We ran r2SCAN with HSE06 band edges on the O_N defect in In2C3N6 (space group No. 167) (in equilibrium with the phases into which the crystal would decompose) (remark: further charges may be stable) and found that its formation energy with Fermi level in mid gap is 1.00 eV. We ran r2SCAN+rVV10 with HSE06 band edges on the Va_Bi defect in BiAgP2S6 (space group No. 2) (in the growth that favours it most) (remark: further charges may be stable) and found that its formation energy with Fermi level in mid gap is 1.10 eV. When the Sr_i defect in Nb2Sr4O9 (space group No. 176) (in the growth that favours it most) is calculated with r2SCAN with HSE06 band edges (remark: further charges may be stable), the formation energy with Fermi level in mid gap is -0.34 eV. We ran r2SCAN with HSE06 band edges on S on N's site in Mg3BN3 (space group P4/mmm) (site 1c at 0.5 0.5 0, in the growth that favours it most) (remark: further charges may be stable) and found that its formation energy with Fermi level in mid gap is 0.84 eV. We ran r2SCAN with HSE06 band edges on the S_P defect in CdAsP (space group No. 24) (in the growth that favours it most) and found that its formation energy with Fermi level in mid gap is 0.90 eV. We ran r2SCAN+rVV10 with HSE06 band edges on the Va_I defect in BiI3 (space group No. 162) (in equilibrium with the phases into which the crystal would decompose) (remark: further charges may be stable) and found that its formation energy with Fermi level in mid gap is 1.00 eV. We ran r2SCAN with HSE06 band edges on the Cl_O defect in BiAg2O3 (space group No. 34) (site 4c at 0.11 0.71 0.51, in equilibrium with the phases into which the crystal would decompose) (remark: further charges may be stable) and found that its formation energy with Fermi level in mid gap is 1.51 eV. When Zr on Tb's site in BaTb2S4 (space group Pnma) (site 4c at 0.08 0.25 0.9, in the growth that favours it most) is calculated with r2SCAN+rVV10 with HSE06 band edges (remark: further charges may be stable), the formation energy with Fermi level in mid gap is -0.65 eV. When the O_Sb defect in AlGaSb2 (space group No. 160) (site 3a at 0 0 0.12, in the growth that favours it most) is calculated with r2SCAN+rVV10 with HSE06 band edges (remark: further charges may be stable), the formation energy with Fermi level in mid gap is 3.25 eV. When the C_N defect in Na2LiN3H6 (space group No. 84) (site 8k at 0.2 0.72 0.34, in equilibrium with the phases into which the crystal would decompose) is calculated with r2SCAN with HSE06 band edges, the formation energy with Fermi level in mid gap is 2.40 eV. We ran r2SCAN with HSE06 band edges on the Fe_Ga defect in GaInN2 (space group No. 122) (in equilibrium with the phases into which the crystal would decompose) and found that its formation energy with Fermi level in mid gap is 0.47 eV. We ran r2SCAN with HSE06 band edges on the P_Si defect in α-AlLiSi2O6 (in the growth that favours it most) and found that its formation energy with Fermi level in mid gap is 0.43 eV. We ran r2SCAN with HSE06 band edges on Li on Hg's site in HgZnS2 (space group P-4m2) (in the growth that favours it most) and found that its formation energy with Fermi level in mid gap is 0.08 eV. When P on S's site in bismuthinite (Bi2S3) (space group Pnma) (site 4c at 0.05 0.25 0.63, in the growth that favours it most) is calculated with r2SCAN+rVV10 with HSE06 band edges, the formation energy with Fermi level in mid gap is 1.00 eV. We ran r2SCAN with HSE06 band edges on the La_Ca defect in ScAgCaS3 (space group No. 11) (in the growth that favours it most) and found that its formation energy with Fermi level in mid gap is 0.25 eV. We ran r2SCAN with HSE06 band edges on the Te_Sb defect in NbSbO4 (space group No. 33) (in the growth that favours it most) and found that its formation energy with Fermi level in mid gap is 0.10 eV.